crystal & space group & functional & volume per atom [A^3/atom] \\
\hline
Mn2CrI6 & C2/m & rev-vdW-DF2 & 32.7 \\